{"formula": "Sc3ZrTi2N6", "sg": "C2/m", "xc": "r²SCAN", "conventional cell volume [Å³]": 259.2, "number of atoms in the cell": 24, "volume per atom [Å³]": 10.80}
{"formula": "LiCdP", "sg": "R-3m", "xc": "DFT-LDA", "conventional cell volume (hexagonal axes, 18 atoms) [Å³]": 323.2}
{"formula": "InScB2Sb4", "sg": "No. 121", "xc": "r²SCAN", "conventional cell volume [Å³]": 394.9, "number of formula units Z": 2}
{"formula": "YGa4ScN6", "sg": "No. 12", "xc": "HSE", "conventional cell volume (24 atoms) [Å³]": 255.5}